Crystal & Space group & Theory & Remark & Result \\
\hline
Sb-doped NiBi$_{2}$ (Sb on 3/16 Bi sites) & - & DFT (r2SCAN) & - & ΔV/V on formation from the elements -13.2 %; heat of formation 0.00323 eV/atom; E$_{hull}$ (compound itself excluded from the hull) 0.067 eV/atom \\
LaPt$_{4}$In & Cmmm, no. 65 & DFT (r2SCAN) & - & E above hull 0.0 meV atom⁻¹; cohesive energy E$_{c}$ 5.74 eV/atom; total density of states (TDOS) at E$_{F}$ 0.32 per eV per atom; γ$_{bare}$ 4.50 mJ/(mol K²); ρ 14.63 g/cm3; formation enthalpy with spin-orbit coupling -0.863 eV/atom \\
barium cuprate (BaCuO$_{2}$) & R$\bar{3}$m, no. 166 & DFT (r2SCAN) & - & E above hull 182 meV atom⁻¹; cohesive energy E$_{c}$ 4.59 eV/atom; total density of states (TDOS) at E$_{F}$ 0.44 per eV per atom; γ$_{bare}$ 4.16 mJ/(mol K²); ρ 4.40 g/cm3 \\
amorphous Hf75Al25 oxide & - & r2SCAN+rVV10 & a learned potential made the glass & S$_{vib}$ at T = 300 K 2.26 k_B per atom; zero-point energy 72.6 meV atom⁻¹ \\